Computed values

formula  functional  remark  result
MgSe2(100)/cubic GaN(100) junction  r2SCAN+rVV10  -  interfacial work of separation 2.59 J m-2; minimum atom–atom distance between film and substrate 2.06 Å; interfacial dipole -1.61 eV
Cd(0001) deposited on Hf-terminated SrHfO3(010)  r2SCAN+rVV10  this method failed a lab check: a work of adhesion's change between two substrates  interfacial work of separation 0.73 J m-2; metal–substrate work of adhesion Wa (not exceeding 2σ_metal) 0.73 J m-2; contact angle (CA) 54 deg
YCo5(10-10)/Ag2BaGeS4(110) junction  r2SCAN+rVV10  this method failed a lab check: work of separation  interfacial work of separation 1.94 J m-2
V(110)/LiPb(01-12) junction  r2SCAN+rVV10  -  interfacial work of separation 2.35 J m-2; minimum atom–atom distance between film and substrate 2.83 Å; contact potential 0.972 eV
P63/mmc PtSn(10-10) on Fm-3m CaF2(111)  r2SCAN+rVV10  this method failed a lab check: work of separation  interfacial work of separation 0.28 J m-2
LaCd(110)/Sc2O3(110) junction  r2SCAN+rVV10  this method failed a lab check: work of separation  interfacial work of separation 1.27 J m-2
V3B4(001)/AlGaN2(010) [wurtzite (10-10)] junction  r2SCAN+rVV10  this method failed a lab check: work of separation  interfacial work of separation 3.04 J m-2
Rh(100)/CoGa3(001) junction  r2SCAN+rVV10  -  interfacial work of separation 5.16 J m-2; minimum atom–atom distance between film and substrate 2.43 Å; contact potential 1.00 eV
SrMg2N2(0001)/CuGaS2(110) junction, coincidence cell 2  r2SCAN+rVV10  -  interfacial work of separation 1.29 J m-2; minimum atom–atom distance between film and substrate 1.84 Å; interfacial dipole -2.47 eV
AgCl(110)/K2SiF6(110) junction  r2SCAN+rVV10  -  interfacial work of separation 0.40 J m-2; minimum atom–atom distance between film and substrate 2.86 Å; interfacial dipole 1.15 eV
NaRhO2(10-14)/CdGeAs2(101) junction  r2SCAN+rVV10  -  interfacial work of separation 0.981 J m-2; minimum atom–atom distance between film and substrate 1.90 Å; interfacial dipole -0.812 eV
MgAg(110)/ThRh3(110) junction  r2SCAN+rVV10  -  interfacial work of separation 3.17 J m-2; minimum atom–atom distance between film and substrate 2.56 Å; contact potential -0.23 eV
Nb3Pt(110)/CuAlS2(110) junction  r2SCAN+rVV10  this method failed a lab check: work of separation  interfacial work of separation 2.26 J m-2
I-42m Ag2ZnSnS4(001) on Cmc21 Ca3Ti2O7(100)  r2SCAN+rVV10  -  interfacial work of separation 0.84 J m-2; minimum atom–atom distance between film and substrate 2.15 Å; interfacial dipole 1.37 eV
Y3Al5O12(100)/K3OI(100) junction  r2SCAN+rVV10  -  interfacial work of separation 1.71 J m-2; minimum atom–atom distance between film and substrate 1.71 Å; interfacial dipole 1.90 eV
GeSe(100)/GeS(100) junction  r2SCAN+rVV10  -  interfacial work of separation 0.544 J m-2; minimum atom–atom distance between film and substrate 3.44 Å; interfacial dipole -0.0471 eV
LaOF(101)/In6S7(101) junction  r2SCAN+rVV10  -  interfacial work of separation 0.530 J m-2; minimum atom–atom distance between film and substrate 2.17 Å; interfacial dipole -0.981 eV
Pnma SrNbO3(010) on P63/mmc Cr2AlC(0001)  r2SCAN+rVV10  -  interfacial work of separation 3.34 J m-2; minimum atom–atom distance between film and substrate 1.98 Å; contact potential -2.50 eV
MgGeN2(010)/BiGaO3(001) junction  r2SCAN+rVV10  -  interfacial work of separation 2.11 J m-2; minimum atom–atom distance between film and substrate 1.84 Å; interfacial dipole -0.63 eV
Pd(100)/ThP(100) junction  r2SCAN+rVV10  -  interfacial work of separation 3.60 J m-2; minimum atom–atom distance between film and substrate 2.32 Å; contact potential 2.24 eV
ThNi2(10-11)/SiC(110) (F-43m) junction  r2SCAN+rVV10  this method failed a lab check: work of separation  interfacial work of separation 3.24 J m-2
SrO(100)/Sc2Si2O7(110) junction  r2SCAN+rVV10  -  interfacial work of separation 0.994 J m-2; minimum atom–atom distance between film and substrate 2.04 Å; interfacial dipole -3.13 eV
Pmmn Ag3Sn(100) on F-43m YPtSb(110)  r2SCAN+rVV10  this method failed a lab check: work of separation  interfacial work of separation 1.56 J m-2
RuP2(101)/CsCl(100) junction  r2SCAN+rVV10  -  interfacial work of separation 0.606 J m-2; minimum atom–atom distance between film and substrate 2.52 Å; interfacial dipole 0.400 eV